Computed values

With DFT-r2SCAN, we obtain for Ba2LaAg5O6 in C2/m an average QTAIM charge of Ag of 0.45 e, an average QTAIM charge of Ba of 1.54 e, an average QTAIM charge of La of 2.02 e and an average QTAIM charge of O of -1.23 e. With r²SCAN+U+rVV10, we obtain for MnGeBr4 in C2/m a formation energy relative to the convex hull of 10 meV per atom and a theoretical density of 4.40 g/cm^3. With DFT-r2SCAN, we obtain for the (011̄2) face of Ni₉Mg₂La in R3̄m, rhombohedral (top layer 3 Ni, then Mg) a μ_loc (topmost Ni atoms) of 0.50 Bohr magnetons. With r²SCAN+rVV10, we obtain for BaAgAuTe2 in Cmme (remark: elastically unstable) a C11 of 60.7 GPa, a C12 of 28.1 GPa, a C13 of 28.1 GPa, a C22 of 87.1 GPa, a C23 of 43.6 GPa and a C33 of 52.9 GPa. Calculations on MoCrSi4 in C2/m with DFT-r2SCAN yield a CIELAB lightness of 74, an a* value of 0.00, a color parameter b* of -5 and a chroma C* of 5. With DFT-r2SCAN, we obtain for Hf2Co2Ir2ZnIn in P-4m2 a density of states at the Fermi level with spin-orbit coupling of 0.28 per eV per atom. With DFT-r2SCAN, we obtain for BiCuOS in C2221 a formation energy relative to the convex hull of 86 meV per atom, an atomization energy per atom of 3.67 eV atom⁻¹, a theoretical density of 6.94 g/cm^3 and a ΔHf (incl. SOC) of -0.564 eV atom⁻¹. With r²SCAN + spin-orbit coupling, we obtain for hole-type charge carriers in Ba₃BN₃ in P4/mmm, tetragonal (remark: The undoped crystal's own electrons and holes change the coefficient by 10 μV/K or more up to 10¹⁸ per cm³ at 600 K and up to 10¹⁹ at 900 K, and the second set's often at heavier doping and lower temperature too. Those values hang on the gap, and on giving electrons and holes the same relaxation time. r2SCAN usually makes a gap too narrow. HSE06 gives these bands a gap of 1.31 eV) a thermopower at 900 K for a doping level of 1e+19 cm⁻³ of 536 uV/K, a thermopower at 900 K for a doping level of 1e+20 cm⁻³ of 396 uV/K and a thermopower at 900 K for a doping level of 1e+21 cm⁻³ of 218 uV/K. Calculations on Ir₂V₃Ti₃ in R32, rhombohedral with OFR2 yield a theoretical bandgap energy of 0.0 eV. Calculations on MgCu₂SiS₄ in I4̄2m, tetragonal with DFT-r2SCAN yield a mn* parallel to the (001) plane of 0.27 m₀ and a c-axis electron effective mass of 0.38 m₀. Calculations on Ti2CAs in P63/mmc with phonons alone in r²SCAN, at 300 K yield a r2SCAN electron mean free path at room temperature, including any spin-orbit correction of 3.3 nm and an intrinsic (phonon-limited) resistivity ρe-ph at room temperature (r²SCAN plus SOC correction, if any) of 40.06 μΩ cm. Calculations on InPu in P4/mmm, tetragonal with DFT-r2SCAN yield a maximum local moment m_max of 5.40 Bohr magnetons, a saturation magnetisation μ_0M_s of 0.00 T, an absolute spin polarisation at the Fermi level of 0.00 % and a FM stabilisation energy against the most favourable competing order of -28 meV per magnetic atom. Calculations on TiHfOS in P3̄m1, trigonal with DFT-PBEsol yield an incompressibility of 181 GPa. Calculations on TlP3O9 in Cc with DFT-r2SCAN yield a theoretical SOC-corrected minimum direct gap of 3.62 eV. With r²SCAN+U+rVV10, we obtain for Sn₂NiF₆ in P3̄, trigonal a mn* parallel to the (001) plane of 3.9 m₀ and a c-axis electron effective mass of 8.0 m₀. With MACE-MPA-0 (machine-learned potential), we obtain for a bromine substitutional on selenium (next to 3 In) in SnIn₄Se₈ in R3m, rhombohedral (site fraction 1/16) a substitution energy of -1.0 eV. Calculations on HgCu₂GeSeS₃ in Cm, monoclinic (temp. 300 K) with DFT-r2SCAN yield a 3rd-order/2nd-order force ratio in percent for thermal displacements with classical statistics of 23, a percentage of the inverse lifetime of heat-carrying phonons due to four-phonon collisions of 24 and a coherence contribution to lattice thermal conductivity in percent of 7. Calculations on BiPd₂Sc₂Sb in Pm, monoclinic with DFT-r2SCAN yield a theoretical bandgap energy of 0.3 eV. With DFT-HSE06, we obtain for PaCF in C2/m, monoclinic a theoretical minimum direct energy gap of 0.87 eV. With DD-r²SCANH, we obtain for Na2YSbTe4 in P2/m (on the lattice of Na2LaSbTe4) a theoretical Eg (direct) of 1.769 eV. With DFT-r2SCAN, we obtain for Hf3SnO8 in P2 (at 600 K) a frequency ω at which the normalized cumulative κL reaches 50% of 63 cm-1 and a frequency ω at which the normalized cumulative κL reaches 90% of 263 cm-1. In the lab, ZnS (phase not stated) shows a defect level above the valence band of 150 meV (for Li, acceptor). With r²SCAN with HSE06 band edges, we obtain for a lithium substitutional on zinc in cubic ZnS (remark: further charges may be stable) a charge-state transition level (-1/0) referenced to the VBM of 0.26 eV and a charge-state transition level (-1/0) under the CBM of 3.11 eV. With DFT-r2SCAN, we obtain for Ti2Mo5 in R-3m a resistivity–mean free path product along the worst axis of 9.81 ×10⁻¹⁶ Ω m². With r²SCAN+rVV10, we obtain for amorphous Sb₉Se₉₁ (remark: a learned potential made the glass) a static relative permittivity of 11.7.